## Re2O5(SO4)2 (Pba2)
r²SCAN and r²SCAN+rVV10 results
remark: signs depend on the cell's orientation
r51^ion: -5.98 pm/V
r42^ion: -4.84 pm/V
r23^ion: 0.23 pm/V
r13^ion: 0.42 pm/V
r33^ion: 1.34 pm/V

## Ba4Zn3AgGe4 (I-42m)
HSEsol results
theoretical bandgap energy: 0.00 eV

## tetragonal Mo2NbO6(100) slab (P4_2/mnm, tetragonal)
DFT (PBEsol) results
specific surface energy: 1.29 J/m^2

## rhombohedral Ti3Te4 (R-3m, rhombohedral), at the lattice parameters of Sn3Te4
PBEsol+DMFT results
largest long-lived d-shell local moment in the paramagnetic state: 1.342 Bohr magnetons
maximum equal-time d-shell moment: 2.001 Bohr magnetons
quasi-particle mass in units of the bare band mass: 1.931

## cubic GaCo4Hf (F-43m, cubic)
r2SCAN meta-GGA results
interband ε2 at 0.5 eV: 52
interband ε2 at 0.75 eV: 45
interband ε2 at 1 eV: 46
interband ε2 at 1.25 eV: 39
interband ε2 at 1.5 eV: 35
interband ε2 at 2 eV: 31

## Ba2AuAs (Fm-3m)
DFT (PBEsol) results
lowest optical phonon frequency at Γ (imaginary shown as negative): 56.68 cm⁻¹

## orthorhombic HfZnSr2S5 (Cmc2_1, orthorhombic)
r2SCAN meta-GGA results
abs(CQ) for Hf: 1183 MHz
highest nuclear quadrupole resonance frequency of hafnium: 247 MHz

## tetragonal SnHg2Th(101) slab (I4/mmm, tetragonal)
r2SCAN meta-GGA results
work function Φ: 4.13 eV

## triclinic PaLi7O6 (P1, triclinic)
r²SCAN + SOC results
VB spin splitting: 18 meV
spin-splitting coefficient αVB: 0.14 eV Å
spin splitting ΔCB: 10 meV

## trigonal CdAgLaSb2 (P3m1, trigonal)
HSE06 hybrid DFT results
a-axis length: 4.692 angstrom
cell parameter along the c axis: 7.528 angstrom
density: 6.972 g/cm³
mean nearest-neighbour distance: 2.927 angstrom
minimum first-shell distance around Cd: 2.865 angstrom
longest Cd–neighbour distance in the first coordination sphere: 2.893 angstrom

## cubic MnTlCs2Cl6 (Fm-3m, cubic)
r²SCAN+U+rVV10 results
net magnetization: 0.00 Bohr magnetons per atom

## Ni3S2(10-11)/Cu2CdGeS4(010) interface
r²SCAN+rVV10 results
d_min (film–substrate): 2.29 angstrom
interface dipole potential step ΔV: 0.0243 eV

## orthorhombic W2Y5C7 (Cmmm, orthorhombic)
r2SCAN meta-GGA results
11 component of the elastic stiffness tensor in Voigt notation: 372 GPa
12 component of the elastic stiffness tensor in Voigt notation: 80.7 GPa
13 component of the elastic stiffness tensor in Voigt notation: 49.3 GPa
22 component of the elastic stiffness tensor in Voigt notation: 306 GPa
23 component of the elastic stiffness tensor in Voigt notation: 94.8 GPa
33 component of the elastic stiffness tensor in Voigt notation: 292 GPa

## Tl2BeF4 (Pnma)
r2SCAN meta-GGA results
rms atomic displacement of thallium per Cartesian direction at 0 K: 0.047 angstrom
rms atomic displacement of beryllium per Cartesian direction at 0 K: 0.067 angstrom
rms atomic displacement of fluorine per Cartesian direction at 0 K: 0.084 angstrom

## orthorhombic PbCa2Sb2 (Immm, orthorhombic)
WC results
density of electronic states g(E) within roughly 0.2 eV on either side of the Fermi level: 0.376 states/eV per atom

## zinc-blende ZnSe (F-43m), Cl on Se's site next to a vacancy of Se
HSE06 hybrid DFT results
remark: the host may rearrange around Cl_Se–v_Se(+1); the host may rearrange around Cl_Se–v_Se(0)
metastable E(0/+) - E_VBM: 2.05 eV
metastable E_CBM - E(0/+): 0.36 eV

## orthorhombic GeTe3 (Pmm2, orthorhombic)
r²SCAN+rVV10 results
density: 6.29 g/cm³

## monoclinic VSe4 (C2/c, monoclinic), temperature: 600 K
r²SCAN+rVV10 results
ω at 50% κph accumulation (100 nm grains): 41 cm⁻¹
ω at 90% κph accumulation (100 nm grains): 85 cm⁻¹

## La2TeO6 (P21/c)
r2SCAN meta-GGA results
formation energy relative to the convex hull: 41 meV per atom
cohesive energy Ec: 5.72 eV atom⁻¹
density: 6.01 g/cm³
formation energy with SOC: -2.693 eV atom⁻¹

## delafossite CuYO2 (R-3m, rhombohedral), species: O2, start: crystal
r2SCAN meta-GGA results
remark: the crystal is unstable
energy release (−ΔE) on reactive uptake of O2: 3.42 eV per molecule

## RbLaSi(CN2)4 (I-4)
r2SCAN meta-GGA results
upper limit of the phonon spectrum: 2277 cm⁻¹
highest zone-center longitudinal optical phonon frequency: 2256 cm⁻¹
DOS-weighted average phonon frequency ωav: 587 cm⁻¹
θD (from mean phonon frequency): 1126 K
widest phononic band gap: 797 cm⁻¹
zero-point energy correction: 109.2 meV per atom

## zinc-blende GaN(110) slab, terminated by GaN over GaN, from the bulk band edges
r2SCAN meta-GGA results
conduction band minimum below the vacuum level: 3.92 eV
measured: GaN (wurtzite, P63mc): surface electron affinity 4.2 eV

## Fr2KBiF6 (Fm-3m)
HSE06 hybrid DFT results
theoretical bandgap energy: 6.23 eV

## AgCr(SO4)2 (C2/m)
r²SCAN+U results
bulk modulus K: 53 GPa